Crystal & Space group & Case & Theory & Remark & Result \\
\hline
Bi2OS2 & P4/nmm & lead dopant on a bismuth site, crystallographic site 2c, frac. coords. [0.25, 0.25, 0.63] & r2SCAN+rVV10 with HSE06 band edges & further charges may be stable & unpaired electron count at charge 0 1; unpaired electron count at charge -1 0.00 \\
Sr2CaO3 & P-3m1 & Ca vacancy & r2SCAN with HSE06 band edges & - & unpaired electron count at charge -1 1; unpaired electron count at charge -2 0.00 \\
Sr2O(CN2) & R-3m & interstitial N & r2SCAN with HSE06 band edges & - & unpaired electron count at charge 0 1; unpaired electron count at charge -1 0.00; unpaired electron count at charge -3 0.00 \\
NbSbO4 & Pna21 & Nb vacancy & r2SCAN with HSE06 band edges & further charges may be stable & unpaired electron count at charge +3 0.00; unpaired electron count at charge -1 2; unpaired electron count at charge -3 0.00; unpaired electron count at charge -5 0.00 \\
M-type TaLuO4 & C2/c & zirconium dopant on a lutetium site & r2SCAN with HSE06 band edges & - & unpaired electron count at charge +1 0.00; unpaired electron count at charge 0 1; unpaired electron count at charge -1 0.00 \\
beta-Si3N4 & P6_3/m & silicon self-interstitial & r2SCAN with HSE06 band edges & further charges may be stable & unpaired electron count at charge +3 1; unpaired electron count at charge +2 0.00; unpaired electron count at charge +1 1; unpaired electron count at charge -1 1; unpaired electron count at charge -2 0.00; unpaired electron count at charge -3 1 \\
HfNa2Si2O7 & P-1 & niobium dopant on a hafnium site & r2SCAN with HSE06 band edges & - & unpaired electron count at charge +1 0.00; unpaired electron count at charge 0 1; unpaired electron count at charge -1 2 \\
ZnAgPO4 & P2_1/c & oxygen self-interstitial & r2SCAN with HSE06 band edges & - & unpaired electron count at charge +1 1; unpaired electron count at charge -1 1; unpaired electron count at charge -2 0.00 \\
SrTiO3 & R-3c & Co on Ti's site & r2SCAN with HSE06 band edges & further charges may be stable; By its imaginary polar vibration the perfect crystal would distort at 0 K, and these numbers are for the undistorted form & unpaired electron count at charge +2 3; unpaired electron count at charge +1 2; unpaired electron count at charge 0 1; unpaired electron count at charge -1 0.00; unpaired electron count at charge -2 3; unpaired electron count at charge -3 2 \\
TiBaO3 & C222_1 & tantalum dopant on a titanium site, 4a (0.03, 0, 0) & r2SCAN with HSE06 band edges & further charges may be stable & unpaired electron count at charge +1 0.00; unpaired electron count at charge 0 1 \\
CdMgTeSe & R3m & indium dopant on a cadmium site & r2SCAN+rVV10 with HSE06 band edges & - & unpaired electron count at charge +1 0.00; unpaired electron count at charge 0 1; unpaired electron count at charge -1 0.00 \\
Bi14O36Se5 & C2 & nitrogen dopant on an oxygen site, crystallographic site 4c, frac. coords. [0.19, 0.76, 0.95] & r2SCAN with HSE06 band edges & - & unpaired electron count at charge +1 0.00; unpaired electron count at charge 0 1; unpaired electron count at charge -1 0.00 \\
In2GeSe & I-42d & Se on In's site & r2SCAN+rVV10 with HSE06 band edges & - & unpaired electron count at charge +1 0.00; unpaired electron count at charge 0 1; unpaired electron count at charge -1 0.00 \\
LuNaS2 & R-3m & lutetium vacancy & r2SCAN with HSE06 band edges & further charges may be stable & unpaired electron count at charge +2 1; unpaired electron count at charge +1 0.00; unpaired electron count at charge -2 1; unpaired electron count at charge -3 0.00 \\
TaMgLaSrO6 & Pc & zirconium dopant on a lanthanum site & r2SCAN with HSE06 band edges & - & unpaired electron count at charge +1 0.00; unpaired electron count at charge 0 1; unpaired electron count at charge -1 0.00 \\
WZ InP & - & indium vacancy & r2SCAN+rVV10 with HSE06 band edges & - & unpaired electron count at charge +1 0.00; unpaired electron count at charge 0 1; unpaired electron count at charge -1 0.00; unpaired electron count at charge -3 0.00 \\
2H-MoTe2 & P6_3/mmc & rhenium dopant on a molybdenum site & r2SCAN+rVV10 with HSE06 band edges & - & unpaired electron count at charge +1 0.00; unpaired electron count at charge 0 1; unpaired electron count at charge -1 0.00 \\
PtN2 & Pa-3 & S on N's site & r2SCAN with HSE06 band edges & further charges may be stable & unpaired electron count at charge +1 0.00; unpaired electron count at charge 0 1 \\
RuSbS & P2_1/c & antimony vacancy & r2SCAN with HSE06 band edges & - & unpaired electron count at charge +1 0.00; unpaired electron count at charge -2 1 \\
pyrochlore Y2Ge2O7 & - & zirconium dopant on an yttrium site & r2SCAN with HSE06 band edges & further charges may be stable & unpaired electron count at charge +1 0.00; unpaired electron count at charge 0 1 \\
β-TaON & P2_1/c & titanium dopant on a tantalum site & r2SCAN with HSE06 band edges & - & unpaired electron count at charge +3 0.00; unpaired electron count at charge +2 1; unpaired electron count at charge +1 0.00; unpaired electron count at charge -1 0.00 \\
Janus SnSeS & P3m1 & Ni on Sn's site & r2SCAN+rVV10 with HSE06 band edges & - & unpaired electron count at charge +2 0.00; unpaired electron count at charge 0 0.00; unpaired electron count at charge -1 1 \\
Li2O2 & P-62m & chlorine dopant on an oxygen site, on the 2e position, fractional coordinates 0, 0, 0.31 & r2SCAN with HSE06 band edges & - & unpaired electron count at charge +1 0.00; unpaired electron count at charge 0 1; unpaired electron count at charge -1 0.00 \\
Bi2Sr2O7 & Imma & bismuth vacancy, Wyckoff 4d, x = 0.25, y = 0.25, z = 0.75 & r2SCAN with HSE06 band edges & further charges may be stable & unpaired electron count at charge +3 2; unpaired electron count at charge +2 1 \\